crystal; space group; theory; result
Cu2HgSnTe2Se2 (100); C2, No. 5; DFT-r2SCAN; surface energy γ 0.3 J/m2
La2Ir2Si2B; C2/m, No. 12; DFT-r2SCAN; calculated Eg (with SOC) 0.00 eV
LaF3; P6_3cm, No. 185; DFT-r2SCAN; "Raman shift of the strongest line 354 cm^-1; area fraction of the most intense Raman line in per cent 26; Raman efficiency (strongest line) 27 ×10⁻⁹ per cm per sr; spectrally integrated Raman efficiency (all bands) 100 ×10⁻⁹ per cm per sr; isotropic average of the electronic dielectric tensor 2.76"
La2Tc3O9; Imma; DFT-HSE06; E_form -2.3 eV/atom